## triclinic C14H18Ag2I4N2 [P-1, #2], Ag 3d XPS peak, reference: silver, in space group 225
r2SCAN meta-GGA results
binding energy relative to the valence band maximum: 367.22 eV
ΔBE: -1.08 eV
initial-state BE shift: -2.51 eV
BE shift due to core-hole screening: 1.44 eV

## monoclinic LaSc3Lu4S12 [Pm, #6]
HSE06 hybrid DFT results
remark: doubtful: it includes the strain energy of another functional's geometry
formation energy referenced to the Pnma phases of LaLuS3 and ScLuS3: 12.56 meV/atom

## monoclinic MgZn2Te3 [Cc, #9], Tm-on-Zn substitution, on the 4a site, fractional coordinates 0.0, 0.25, 0.5
r²SCAN+rVV10 with HSE06 band edges results
ZPL for capture of a valence-band hole (initial charge state -1): 1.63 eV
lattice relaxation energy for hole capture by the -1 charge state: 0.56 eV
average phonon energy ⟨ħω⟩ for hole trapping at a defect of charge -1: 18 meV
S (Huang–Rhys, lower bound) for h⁺ capture at q = -1: 30.6
classical NMP hole-capture barrier (initial charge state -1): 0.51 eV
luminescence peak if a centre of charge -1 captures a hole radiatively: 1.07 eV

## monoclinic V4W2Al3C3 [C2/c, #15]
r2SCAN meta-GGA results
mean atomic volume: 12.3 A^3/atom

## ScMg3 [Fm-3m]
r2SCAN meta-GGA results
mean atomic volume: 22.4 A^3/atom

## orthorhombic BaSi2 [Pnma], Ti substituting for Ba (9-fold site), 1 in 8
r²SCAN+SOC results
calculated largest gap near E_F: 0.439 eV
calculated HOMO-LUMO gap: 0.439 eV
experiment: undoped BaSi2 (Pnma): band gap = 1.3 eV

## monoclinic AgCrO2F2 [P2_1/m, #11]
HSE06 hybrid DFT results
calculated minimum direct band gap: 1.90 eV

## Bi2CoMnO6 [C2/c]
r²SCAN+U results
main component V_zz of the EFG tensor at Bi: -32.2 ×10²¹ V/m²
Bi-site field-gradient asymmetry parameter: 0.25
Bi quadrupolar coupling constant C_Q (absolute value): 329 MHz
highest NQR transition frequency for Bi: 54.5 MHz
main component V_zz of the EFG tensor at Co: 9.84 ×10²¹ V/m²
Co-site field-gradient asymmetry parameter: 0.29

## tetragonal AuIn5Te8 [P-42m, #111]
r²SCAN+rVV10 results
mean atomic volume: 34.7 A^3/atom

## Ti2ZnGe3, film, in (110) orientation,, ca. 8 Å thick, in the ordered crystal's own setting, outermost Ti sites occupied by Hf
DFT (PBEsol) results
nearest-neighbor distance averaged over all atoms: 2.566 Å
vertical distance between the top and bottom atoms: 7.459 Å
substituent–host nearest-neighbor distance in the film: 2.572 Å

## tetragonal Y2Au3Ga4Al [P-4m2, #115]
r2SCAN meta-GGA results
formation enthalpy: -0.67 eV/atom

## AlB2-type niobium diboride [P6/mmm, #191]
DFT (PBEsol) results
density of states N(E) averaged over approximately E_F ± 0.2 eV: 0.337 states/eV per atom
mean Fermi speed: 8.279 10⁵ m/s
G_Hill: 219.0 GPa
Young's modulus E in the Hill approximation: 529.2 GPa
C11: 617.5 GPa
C12: 123.3 GPa
experiment: Young's modulus = 637 GPa (ε, AlB2 type)

## triclinic Al(NH3)3Cl3 [P-1, #2]
r²SCAN+rVV10 results
formation enthalpy: -0.90 eV/atom
experiment: Al(NH3)3Cl3 (phase not stated): formation enthalpy = -0.767 eV/atom (298 K)

## monoclinic GeCl2Br2 [C2/c, #15], at 4.5 gigapascals
DD-RSH-CAM results
calculated band gap: 5.71 eV

## tetragonal YNbF6 [P4_2/mcm, #132]
r2SCAN meta-GGA results
formation enthalpy: -3.68 eV/atom

## tetragonal MoPd6Al [P4/mmm, #123]
r2SCAN meta-GGA results
maximum sphere-projected spin moment: 1.00 μB

## orthorhombic CaAg2 [Imma, #74]
r2SCAN meta-GGA results
dω/dP of the highest-frequency phonon: 6.9 cm-1/GPa
Grueneisen coefficient of the highest-lying vibrational mode: 1.97
lowest mode Grüneisen constant from 50 cm-1 upwards: 0.1
B_0: 54 GPa

## interface between MgLa and Ge(110)
r²SCAN with HSE06 band edges results
remark: this method failed its lab check
E_c − E_F at the interface: 0.54 eV

## orthorhombic YMnGaO5 [Pbam, #55]
r²SCAN+U results
average Bader volume of Y: 12.0 Å³
average Bader volume of Mn: 6.5 Å³
average Bader volume of Ga: 8.0 Å³
average Bader volume of O: 12.1 Å³

## ZnBe3O4 [I-42m], at 600 K
r2SCAN meta-GGA results
lattice thermal conductivity κ_L: 16 W/mK
lattice thermal conductivity without isotope scattering: 17 W/mK
lattice thermal conductivity at a crystallite size of 100 nm: 11 W/mK
phonon thermal diffusivity D_ph: 3.6 mm²/s
constant-volume heat capacity: 4.51 MJ/(m³ K)
heat-capacity-weighted anharmonic linewidth (% of frequency): 1.5

## tetragonal Mg4Sc5Ni [P4/mmm, #123]
DFT (PBEsol) results
density of states N(E) averaged over approximately E_F ± 0.4 eV: 1.032 states/eV per atom

## monoclinic AgGaSeS [Cc, #9]
HSE06+D3 results
magnetization M: 0.00 μ_B/atom

## rhombohedral V7Ni6 [R-3m, #166]
r2SCAN meta-GGA results
magnetization M: 0.00 μ_B/atom

## rhombohedral Sc4Ru3Al [R-3m, #166]
r2SCAN meta-GGA results
Sc 3d PDOS at E_F (states/eV/Sc atom): 0.47
Ru 4d PDOS at E_F (states/eV/Ru atom): 0.28
Al 3p PDOS at E_F (states/eV/Al atom): 0.38